First-principles data

| crystal | symmetry | theory | V/N [Å³ per atom] |
|---|---|---|---|
| W2CuAl5 | P-4m2 | r²SCAN+rVV10 | 14 |